Formula; Symmetry; System; Method; Result
Te8S; C2; temperature: 600, bands: hse06, carriers: holes, doping: 19; strained cells' stresses (r2SCAN); input longitudinal modulus for the AMSET calculation 26 GPa
PbBAsO5; P31; n-type conduction; r2SCAN + spin-orbit coupling; "S (600 K, doping 1e+18 cm⁻³) -666 μV/K; S (600 K, doping 1e+19 cm⁻³) -467 μV/K; S (600 K, doping 1e+20 cm⁻³) -271 μV/K; S (600 K, doping 1e+21 cm⁻³) -91 μV/K"
K2BiCrSe4; P2/m; -; r2SCAN+rVV10; "E_hull 61 meV/atom; E_coh per atom 3.34 eV/atom; crystallographic density Dx 5.08 g/cm³; formation enthalpy with spin-orbit coupling -0.931 eV/atom"
LiCaPuCl6; P-31c; -; r2SCAN+rVV10 shifted to the HSE06 gap; "lowest photon energy with direct absorption coefficient α_dir ≥ 1 μm⁻¹ 5.85 eV; calculated optical absorption onset relative to Eg 2.21 eV; lowest photon energy with direct absorption coefficient α_dir ≥ 10 μm⁻¹ 6.13 eV; direct optical absorption coefficient α at λ = 589 nm 0.00 per μm; photovoltaic efficiency limit of a 0.5 μm film from direct optical transitions 0.1 %"